First-principles data

crystal; symmetry; system; functional; remark; result
LiHf₄InC₂; P6̄m2, hexagonal; -; SevenNet-0 (machine-learned potential); -; wavenumber of the lowest-lying optical phonon at the Brillouin zone centre (negative if imaginary) 26.37 cm-1
Ba4Sr5Zn2; P2/m; -; r2SCAN meta-GGA; -; "plasma frequency 1.26 eV; root mean square (RMS) electron velocity on the Fermi surface 2.24 ×10⁵ m/s; ρλ 75.3 ×10⁻¹⁶ Ω m²; lowest Drude plasma frequency 0.81 eV; largest principal plasma frequency 1.55 eV; ρ × λ (best axis) 52.8 ×10⁻¹⁶ Ω m²"
MgAl₂O₄(001)/Cr(110) interface; -; -; r2SCAN+rVV10; -; separation between the metal and substrate slabs 2.20 Å
AgAsP₂Se₆; R3̄, rhombohedral; -; r2SCAN+rVV10; -; "dE_g/dP -115 meV/GPa; computed volume deformation potential of the band gap a_V 2.52 eV; computed direct-gap volume deformation potential a_V 2.33 eV; bulk modulus 21.9 GPa"
Ca3AsP; P21/c; at 600 K; r2SCAN+rVV10; -; "grain-interior phonon thermal conductivity parallel to a at 100 nm grain size 1.2 W m⁻¹ K⁻¹; intragrain lattice thermal conductivity along b for a grain size of 100 nm 1.0 W m⁻¹ K⁻¹; lattice thermal conductivity along the c axis within a single 100 nm grain 1.3 W m⁻¹ K⁻¹"
SrCaMgAsP; Cmc2₁, orthorhombic; positive charge carriers (holes); HSE06 + SOC; -; maximum power factor divided by relaxation time at room temperature with a Seebeck coefficient magnitude of at least 100 μV/K 4.2 ×10¹⁰ W/(m K² s)
gadolinium zirconate pyrochlore; -; -; r2SCAN meta-GGA; -; volume 13.4 A^3/atom
Nb₂RuIr₅; Pbam, orthorhombic; -; r2SCAN meta-GGA; -; "Fermi-level DOS including spin-orbit effects 0.49 per eV per atom; atomization energy per atom with SOC 6.96 eV per atom"
(100)-oriented GaAl₂PAs₂ surface; Immm, orthorhombic; 3.6 Å film; vdW-DF-cx; -; computed E_g^dir 0.522 eV
Ta₄NbVN₆; P6̄, hexagonal; -; PBEsol+DMFT; -; "largest persistent d-electron local moment in the paramagnet 0.118 μ_B; maximum instantaneous local moment of a d shell 1.691 μ_B; quasi-particle mass in units of the bare band mass 1.150"
CoAsS; Pmn21; As vacancy; r2SCAN with HSE06 band edges; further charges may be stable; no. of unpaired e⁻ (charge -2) 1
CsAcO₂; R3̄m, rhombohedral; -; r2SCAN meta-GGA; -; effective mass of electrons 0.56 m_e
CuMnS2; P-4m2; -; r2SCAN + SOC; -; "local orbital moment on Cu for spin quantisation along the c axis 0.025 μ_B; Cu orbital moment for magnetization along the a axis 0.025 μ_B"
RbSnBr₂Cl; I4/mcm, tetragonal; -; r2SCAN+rVV10; -; "Cl quadrupolar coupling magnitude 20.1 MHz; position of the highest-frequency peak in the chlorine NQR spectrum 10.1 MHz"
Zr₅Rh₄Zn; P4/mmm, tetragonal; -; r2SCAN meta-GGA; -; "real relative permittivity (n² − k²) at 633 nm -6.0; imaginary part of the dielectric constant at a wavelength of 633 nm 16"
NbMo5Ir2; P-4m2; neutral Mo vacancy (site 2 of 2), 32-atom cell; GGA-PBEsol; -; D(E) averaged from about 0.4 eV below to about 0.4 eV above E_F 1.022 states/eV per atom